DFT results

Crystal, Symmetry, Case, Method, Remark, Result
Sn₂PbCdS₃Se, Pm, same cell size and shape as PbGeSn₂S₃Se, DFT-PBEsol, -, lowest optical phonon at the zone centre (negative if imaginary) 43.51 cm⁻¹
In2Ga3Al2As7, R3m, -, DFT-PBEsol, -, lowest optical phonon at the zone centre (negative if imaginary) 29.78 cm⁻¹; mean lattice thermal conductivity at 300 K 13.23 W/(m K); lattice thermal conductivity across the c axis at 300 K 15.61 W/(m K); lattice thermal conductivity along the c axis at 300 K 8.455 W/(m K); mean lattice thermal conductivity at 300 K with a single isotope of each element 13.32 W/(m K)
ZnSrF₅, C2/c, -, DFT-r2SCAN, -, lowest optical phonon at the zone centre (negative if imaginary) 12.47 cm⁻¹
Ga₄As₂PSb, I4̄, -, DFT-r2SCAN, -, lowest optical phonon at the zone centre (negative if imaginary) 78.93 cm⁻¹
Ag₂Au₃, C2/m, under 4 GPa pressure, DFT-PBEsol, -, lowest optical phonon at the zone centre (negative if imaginary) 69.20 cm⁻¹
CdPdRhSc, F4̄3m, same cell size and shape as ScRhNiCd, DFT-r2SCAN, -, lowest optical phonon at the zone centre (negative if imaginary) 157.2 cm⁻¹
LaCu2Sn3, P6/mmm, on the lattice of LaCu2Ga3, DFT-HSE06, -, lowest optical phonon at the zone centre (negative if imaginary) -76.61 cm⁻¹
Li₅RbH₄At₂, C222, -, DFT-PBEsol, -, lowest optical phonon at the zone centre (negative if imaginary) -244.4 cm⁻¹; mean electronic relative permittivity 4.628; long-wavelength refractive index (mean over directions) 2.151
HgTl₂SiSe₄, I4̄2m, (100) plane strained biaxially by -1.5%, DFT-HSE06, -, lowest optical phonon at the zone centre (negative if imaginary) 12.71 cm⁻¹
Ba2ReH7, Cm, -, DFT-PBEsol, -, lowest optical phonon at the zone centre (negative if imaginary) 48.43 cm⁻¹
Ni₅Mo, Cmmm, -, DFT-PBEsol, -, lowest optical phonon at the zone centre (negative if imaginary) 172.2 cm⁻¹
NiK₄P₂S₈, P1̄, -, DFT-PBEsol, -, lowest optical phonon at the zone centre (negative if imaginary) 35.81 cm⁻¹
Al₂CuNi, I4̄m2, -, EAM (force field), doubtful: it relaxed to a cell whose proportions differ from the given one's by over 8%, lowest optical phonon at the zone centre (negative if imaginary) 141.4 cm⁻¹
AlFe₄VGe₂, R3̄m, -, DFT-r2SCAN, -, lowest optical phonon at the zone centre (negative if imaginary) 173.2 cm⁻¹
Cd₃BeSn₂Se₆, P3m1, -, PET-MAD-S 1.6 (machine-learned potential), -, lowest optical phonon at the zone centre (negative if imaginary) -31.55 cm⁻¹
Sn₂Pb₂S₃Te, Amm2, -, rVV10, -, lowest optical phonon at the zone centre (negative if imaginary) -33.84 cm⁻¹
Pb2GeSn, R-3m, -, DFT-PBEsol, -, lowest optical phonon at the zone centre (negative if imaginary) 19.76 cm⁻¹
Ti₂HfN₂, Immm, under 2.5 GPa pressure, PET-OMat-S (machine-learned potential), -, lowest optical phonon at the zone centre (negative if imaginary) 117.8 cm⁻¹
SnCoCa, P4/nmm, -, DFT-r2SCAN, -, lowest optical phonon at the zone centre (negative if imaginary) 78.66 cm⁻¹
Sn₅Ge₄Si, Imm2, strained +1.5% in shear between [001] and [100], DFT-r2SCAN, -, lowest optical phonon at the zone centre (negative if imaginary) 38.96 cm⁻¹
Ag₈Pd, I4/mmm, -, MACE-MPA-0 (machine-learned potential), -, lowest optical phonon at the zone centre (negative if imaginary) 84.35 cm⁻¹
ZnLiKSe₂, I4̄m2, -, PET-OMAD-S (machine-learned potential), -, lowest optical phonon at the zone centre (negative if imaginary) 77.39 cm⁻¹; mean lattice thermal conductivity at 300 K 2.223 W/(m K); lattice thermal conductivity across the c axis at 300 K 2.890 W/(m K); lattice thermal conductivity along the c axis at 300 K 0.887 W/(m K); mean lattice thermal conductivity at 300 K with a single isotope of each element 2.281 W/(m K)
LiNa₂OCl, P4/mmm, -, DFT-PBEsol, -, lowest optical phonon at the zone centre (negative if imaginary) 96.89 cm⁻¹; mean electronic relative permittivity 2.918; long-wavelength refractive index (mean over directions) 1.708; birefringence (extraordinary less ordinary index) -0.033
AlGa₂As₃, P3m1, (0001) plane strained biaxially by +3.6%, GFN1-xTB (tight binding), -, lowest optical phonon at the zone centre (negative if imaginary) 33.03 cm⁻¹
Ni₇Nb, Fm3̄m, -, DFT-PBEsol, -, lowest optical phonon at the zone centre (negative if imaginary) 114.8 cm⁻¹
WRuO₅, Amm2, -, MACE-MPA-0 (machine-learned potential), -, lowest optical phonon at the zone centre (negative if imaginary) 86.43 cm⁻¹
MnGaSi, I4/mmm, -, DFT-HSE06, -, lowest optical phonon at the zone centre (negative if imaginary) 90.24 cm⁻¹
AlCsSi, P6̄m2, -, AM05, -, lowest optical phonon at the zone centre (negative if imaginary) 70.90 cm⁻¹
LaRb₃F₆, C2/m, -, DFT-PBEsol, -, lowest optical phonon at the zone centre (negative if imaginary) -36.48 cm⁻¹; mean electronic relative permittivity 2.089; long-wavelength refractive index (mean over directions) 1.445
CrAs₂, Pa3̄, -, PET-OMat-S (machine-learned potential), -, lowest optical phonon at the zone centre (negative if imaginary) -116.3 cm⁻¹
SrCuO6I, P312, "+1.5% uniaxial strain along [1-100], other dimensions held", DFT-r2SCAN, -, lowest optical phonon at the zone centre (negative if imaginary) 120.1 cm⁻¹
Pt3Pb, Pm-3m, on the lattice of Pt3Al, PET-MAD-S 1.6 (machine-learned potential), -, lowest optical phonon at the zone centre (negative if imaginary) 134.3 cm⁻¹